Simulation summary

| Crystal | Symmetry | Method | ε_1 at 633 nm | Imaginary part of the dielectric constant at a wavelength of 633 nm |
|---|---|---|---|---|
| intermetallic ZrTiNi | Pnma | r²SCAN | 3.3 | 22 |
| Nb4SnGeC2 | P-6m2 | r²SCAN | 1.6 | 19 |
| ytterbium beryllium hydride (YbBeH4) | C2/c | r²SCAN | 3.9 | 2.8 |
| intermetallic VRh | Cmmm | r²SCAN | 7.2 | 40 |
| intermetallic YGa2Al2 | I4/mmm | r²SCAN | -5.3 | 25 |
| La2Ge2Bi | P4/mbm | r²SCAN+rVV10 | 1.8 | 25 |
| barium palladium antimonide (BaPd2Sb) | Pmmn | r²SCAN+rVV10 | 5.1 | 12 |
| intermetallic ZrCo4Ni | F-43m | r²SCAN | -1.9 | 24 |
| Zr2Rh3Si4 | Cmce | r²SCAN | 3.0 | 19 |
| intermetallic HfFePdAl | F-43m | r²SCAN | 3.8 | 14 |
| intermetallic MgPdIn2 | Cmcm | r²SCAN | -8.3 | 28 |
| Ca2Zn4SnGe3 | P-4m2 | r²SCAN | 10 | 22 |
| intermetallic BaAg2Sn | R-3m | r²SCAN | -7.8 | 14 |
| strontium nickel silicide (SrNi4Si4) | P4_2/nmc | r²SCAN | 2.5 | 22 |
| Pd14AlSn | P4/mmm | r²SCAN | -12 | 19 |
| intermetallic Ba2Pd7Al12 | P-6 | r²SCAN | -4.2 | 18 |
| VFe2Rh | P4/mmm | r²SCAN | 8.3 | 46 |
| intermetallic Ti6AlBi2 | P-62m | r²SCAN | 1.9 | 17 |
| ordered ZnIn1.5Ga4.5 | Immm | r²SCAN | -49 | 31 |
| intermetallic Mg2Au6Ga | P4_2/mnm | r²SCAN | -21 | 14 |
| AgInSn | P1 | r²SCAN | -23 | 27 |
| intermetallic BaTl2 | P6_3/mmc | r²SCAN | -12 | 24 |
| ScHf | Pmmn | r²SCAN | 6.7 | 19 |
| titanium indium bismuth nitride (Ti4InBiN2) | P-6m2 | r²SCAN | -2.8 | 19 |